Calculated properties

crystal, symmetry, case, method, cell volume per atom [Å^3/atom]
GaCu₂Zr, Fm3̄m, -1.5% uniaxial strain along [111], DFT-HSE06, 14.9